DFT results

HSE06 run on rutile SnO2 (P42/mnm), Zn on Sn's site next to interstitial H finished: net spin moment at charge 0 = 1 μB, net spin moment at charge -1 = 0 μB
r2SCAN+U run on double perovskite NaLaFeWO6 finished: energy above hull (E_hull) = 0.0 meV per atom, ρ_calc = 6.71 g/cm³
r2SCAN+U run on tetragonal YCrO4 (I41/a) finished: √⟨u_c²⟩ of Y at 298 K = 0.066 Å, square root of the mean-square displacement (MSD) of Y along an axis normal to c at 298 K = 0.069 Å, √⟨u_c²⟩ of Cr at 298 K = 0.074 Å, square root of the mean-square displacement (MSD) of Cr along an axis normal to c at 298 K = 0.060 Å, √⟨u_c²⟩ of O at 298 K = 0.083 Å, square root of the mean-square displacement (MSD) of O along an axis normal to c at 298 K = 0.084 Å
r2SCAN run on monoclinic CaEu2Cu2O6 (C2/c), 151Eu nuclear gamma resonance (NGR) spectrum finished: europium isomer shift referenced to EuF3 = -0.4 mm/s
r2SCAN run on Rb2PtBr2Cl4 (I4/mmm) finished: bandgap (r2SCAN, SOC not included) = 1.66 eV
HSE06 + spin-orbit coupling run on hexagonal YMgGa (P-62m) finished: intrinsic electrical conductivity in the a direction divided by the relaxation time at 300 K = 29 ×10¹⁸ per Ω m s, intrinsic electrical conductivity in the a direction divided by the relaxation time at 600 K = 31 ×10¹⁸ per Ω m s, intrinsic electrical conductivity in the a direction divided by the relaxation time at 900 K = 33 ×10¹⁸ per Ω m s, σ_c/τ (undoped, 300 K) = 98 ×10¹⁸ per Ω m s, σ_c/τ (undoped, 600 K) = 97 ×10¹⁸ per Ω m s, σ_c/τ (undoped, 900 K) = 97 ×10¹⁸ per Ω m s
r2SCAN run on tetragonal Co3Ir (I4/mmm) finished: heat of formation = 0.03 eV atom⁻¹
r2SCAN run on G-phase Ta6Fe16Si7 finished: largest atomic magnetic moment = 2.29 μB, magnetization = 0.00 T, absolute spin polarisation at the Fermi level = 0.00 %, min(E_non-FM) − E_FM = -36 meV per magnetic atom
r2SCAN run on hexagonal LaCo2Ge (P63/mmc) finished: DOS(E_F) = 0.86 per eV per atom
r2SCAN run on orthorhombic CuNiS2 (Cmc21) finished: bulk modulus = 88 GPa
r2SCAN run on orthorhombic GdRhPt (Imma) finished: Drude plasma frequency = 4.00 eV, root-mean-square Fermi velocity = 3.79 ×10⁵ m/s, ρ_0λ product = 12.8 ×10⁻¹⁶ Ω m², smallest principal plasma frequency = 3.86 eV, largest intraband plasma frequency = 4.21 eV, resistivity scaling figure of merit ρλ for the best axis = 12.3 ×10⁻¹⁶ Ω m²
MACE-MPA-0 (machine-learned potential) run on trigonal TaTi2SiC4 (P3m1), uniaxially strained by -2.4% along [0001], zero transverse strain finished: elastic strain energy = 6.226 meV per atom, stress along the uniaxial loading direction (positive for tension) = -6.514 GPa
vdW-DF2 run on TiCr2Mn (F-43m), neutral Cr-on-Ti antisite, 32-atom cell, from the pure elements (remark: doubtful: it includes the strain energy of another functional's geometry) finished: energy of formation = -0.18 eV
PBE0 run on kyanite (Al2SiO5) finished: heat of formation = -3.07 eV atom⁻¹; vs measured: formation enthalpy = -2594 kJ/mol, or -3.3607 eV/atom (kyanite, 298 K)
r2SCAN+U run on Mn2SiO6 (Pbcn) finished: bulk modulus = 260 GPa
r2SCAN run on orthorhombic ScHf2Ga3 (Amm2) finished: ρ_calc = 8.96 g/cm³, E_compound − E_competing phases = 17 meV per atom, crystal binding energy relative to isolated atoms = 4.83 eV atom⁻¹, DOS at the Fermi level = 0.57 per eV per atom
r2SCAN run on hexagonal TiMoB4 (P6/mmm) finished: V/N = 8.6 Å³ per atom
DD-RSH-CAM run on Ba2TiSnO6 (Fm-3m), K on Ba's site (remark: further charges may be stable) finished: (0/−) level relative to the valence band maximum = 1.15 eV, (0/−) level's depth below the conduction band minimum = 4.43 eV
r2SCAN+rVV10 run on orthorhombic Cs5(AsO4)F2 (Amm2) finished: m_e* along c = 0.51 m_0, electron effective mass along [010] = 0.54 m_0, effective mass of electrons along the crystallographic a axis = 0.55 m_0
r2SCAN+rVV10 run on ZnTe (R-3m) finished: mean Bader basin volume V_Bader of Zn = 16.0 Å^3, mean Bader basin volume V_Bader of Te = 39.9 Å^3
r2SCAN run on tetragonal La8Ge5Te (I-4) finished: heat of formation = -1.07 eV atom⁻¹
r2SCAN+rVV10 run on monoclinic SnCl2·2H2O (P21/c) finished: m*_DOS (electrons) = 2.2 m_0, effective density of states at the conduction band edge at 300 K = 8.3e+19 cm^-3, energy offset of the second conduction band from the first = 0.00 eV, hole effective mass = 5.7 m_0, m_h* (DOS) = 12 m_0, valence-band effective DOS at 300 K = 1e+21 cm^-3
r2SCAN+rVV10 run on monoclinic Ba6AsTe2At3 (C2/m) finished: DOS(E_F) = 0.44 per eV per atom
r2SCAN run on ZnIn3 (P4/mmm) finished: imaginary dielectric function ε_2 (interband only) at 3 eV = 3.4, imaginary dielectric function ε_2 (interband only) at 5 eV = 0.71